Simulation summary

| formula | space group | functional | hydrostatic piezoelectric coefficient [pC/N] | largest piezoelectric shear coefficient [pC/N] | largest coupling of a shear thickness vibration [%] |
|---|---|---|---|---|---|
| ZnNa4O3 | Cc, #9 | r²SCAN | 5.3 | 24.9 | 8.2 |